Calculated properties

Within DFT (PBE), CsCoCl3 (cesium trichlorocobaltate(II)) (space group P6_3/mmc, hexagonal) is found to have a volume of the unit cell of 280.5 Å³, a number of atoms in the cell of 10 and a volume per atom of 28.05 Å³. Within PBEsol+D3(BJ), AgIn5 (space group P-62m) is found to have a volume of the unit cell of 135.5 Å³ and a number of formula units Z of 1. Within r2SCAN+rVV10, InAlO2 (space group Cm) is found to have a volume of the unit cell of 261.0 Å³ and a number of atoms in the cell of 16. Within DFT (r2SCAN), Al3C2 (space group C2/c, monoclinic) is found to have a volume of the unit cell (160 atoms) of 1923 Å³.